Simulation summary

According to DFT-HSE06, interstitial Ge (Ge$_{i}$) diffusion in orthorhombic YF$_3$ (neutral) has a migration energy along [0 1 0] of 0.46 eV.
According to DFT-HSE06, interstitial B (B$_{i}$) diffusion in rhombohedral LaAlO$_3$ (+3 charge state) has an E$_{mig}$ within the (0 0 1) plane of 1.52 eV.
According to DFT-HSE06, interstitial B (B$_{i}$) diffusion in zincblende CdTe (+3 charge state) has a migration barrier for 3D percolation of 1.25 eV.
According to DFT-r2SCAN, Ti migration by the interstitial mechanism in HfZrO4 (Pc) (ordered ferroelectric, charge +4) (remark: The lowest form's or the saddle's largest moves, in the smaller cell and then in HSE06, add up to over 0.8 Å, so HSE06's value is less sure) has a migration energy along [1 0 0] of 2.68 eV, a (0 1 0) in-plane migration barrier (upper bound) of 3.18 eV and an upper-bound estimate of the three-dimensional migration energy barrier of 3.22 eV.
According to DFT-HSE06, interstitial Pt (Pt$_{i}$) diffusion in 3C-SiC (neutral) (remark: this method missed its lab check) has a migration energy E$_m$ for 3D transport of 2.31 eV.